Sr2Bi2IBr in P4/nmm, no. 129; rev-vdW-DF2; unit cell volume: 402.6 Å³; number of atoms in the cell: 12; volume per atom: 33.55 Å³